| Formula | Symmetry | Functional | Remark | Result |
|---|---|---|---|---|
| AlIn5N3P3 | P3m1, No. 156 | HSE12s | - | unit-cell volume 229.8 Å³; number of formula units Z 1 |
| Ta3Se7 | P-3, No. 147 | r²SCAN+rVV10 | - | unit-cell volume 1430 Å³; number of formula units Z 6; volume per atom 23.84 Å³ |
| ordered CsSr0.5Ca0.5As | P-4m2, No. 115 | SevenNet-l3i5 (machine-learned potential) | - | unit-cell volume (6 atoms) 245.2 Å³ |
| Mo3VB4 | Pm, No. 6 | PET-OMat-S (machine-learned potential) | - | unit-cell volume 80.78 Å³; number of atoms in the cell 8; volume per atom 10.10 Å³ |
| ordered Ga0.75Al0.25N | Amm2, No. 38 | PET-OMat-S (machine-learned potential) | - | unit-cell volume (16 atoms) 183.5 Å³ |
| CuNiTiSi2 | I-4m2, No. 119 | SG4 | - | unit-cell volume 129.2 Å³; number of formula units Z 2 |
| SnZnBr4 | C2/c, No. 15 | r²SCAN+rVV10 | - | unit-cell volume 760.3 Å³; number of formula units Z 4 |
| Lu11AgTa4O28 | P1 | r²SCANh | - | unit-cell volume 556.2 Å³; number of formula units Z 1; volume per atom 12.64 Å³ |
| WNF | P3 | DFT-r2SCAN | - | unit-cell volume 656.1 Å³; number of formula units Z 18 |
| InY3O | Pm-3m, No. 221 | WC | - | unit-cell volume (5 atoms) 106.1 Å³; volume per atom 21.21 Å³ |
| InNi3 | I4/mmm, No. 139 | MS-PBEl | - | unit-cell volume (8 atoms) 100.7 Å³ |
| HgLi2SiSe3Te | Cm, No. 8 | DFT-r2SCAN | - | unit-cell volume 410.6 Å³; number of atoms in the cell 16 |
| MgSrBaAs2 | Cmc2_1, No. 36 | MACE-MPA-0 (machine-learned potential) | - | unit-cell volume (20 atoms) 614.4 Å³ |
| CoPt2Ni | Pmmm | EAM (force field) | - | unit-cell volume 51.01 Å³; number of formula units Z 1 |
| MgCs2Ge3Se8 | P2_12_12_1, No. 19 | RPBE | it relaxed far from the starting structure | unit-cell volume 2222 Å³; number of atoms in the cell 56 |
| PbScIO6 | P312, No. 149 | DFT-PBEsol | - | unit-cell volume 130.9 Å³; number of atoms in the cell 9; volume per atom 14.55 Å³ |
| Ag2LaSrSb2 | P-3m1, No. 164 | vdW-DF-cx | - | unit-cell volume 163.1 Å³; number of formula units Z 1; volume per atom 27.19 Å³ |
| HfGe3O8 | P2, No. 3 | DFT-PBEsol | - | unit-cell volume 118.8 Å³; number of atoms in the cell 12 |
| NbTaTiC3 | I4mm, No. 107 | DFT-r2SCAN | - | unit-cell volume 130.7 Å³; number of formula units Z 2; volume per atom 10.89 Å³ |
| MnNaPO5 | P-1, No. 2 | DFT-r2SCAN | - | unit-cell volume 165.2 Å³; number of formula units Z 2; volume per atom 10.33 Å³ |
| Bi2IrSc6 | P-62m, No. 189 | DFT-r2SCAN | - | unit-cell volume 209.8 Å³; number of atoms in the cell 9; volume per atom 23.31 Å³ |
| Bi2FeO4 | P4/ncc, No. 130 | PBE+U | - | unit-cell volume 460.3 Å³; number of atoms in the cell 28 |
| Sn2AuCu3 | P-3m1, No. 164 | DFT-HSE06 | - | unit-cell volume 101.1 Å³; number of formula units Z 1 |
| GaTiNi2 | P6_3/mmc, No. 194 | DFT-r2SCAN | - | unit-cell volume (Z = 2) 103.8 Å³ |
| ZnMo6Si | Pm-3, No. 200 | DFT-HSE06 | - | unit-cell volume (Z = 1) 116.3 Å³ |
| AlGaCu2Te4 | I-42m, No. 121 | DFT-HSE06 | - | unit-cell volume 441.4 Å³; number of formula units Z 2 |
| RuHgCu2Se4 | P2_1, No. 4 | r²SCAN+rVV10 | - | unit-cell volume 1575 Å³; number of formula units Z 10 |
| GeSiCSn | P3m1, No. 156 | DFT-PBEsol | - | unit-cell volume 73.61 Å³; number of atoms in the cell 4 |
| TeO2 | Fdd2, No. 43 | PBE0 | - | unit-cell volume (24 atoms) 391.9 Å³ |
| TiZrHfTe6 | P3m1, No. 156 | rVV10 | - | unit-cell volume 271.5 Å³; number of atoms in the cell 9; volume per atom 30.17 Å³ |
| Co3B | P-3m1 | DFT-PBE | - | unit-cell volume 38.25 Å³; number of formula units Z 1; volume per atom 9.562 Å³ |
| AgAu3Sc4O8 | R-3m | DFT-HSE06 | - | unit-cell volume (hexagonal axes) 663.4 Å³; number of atoms in the cell 48; volume per atom 13.82 Å³ |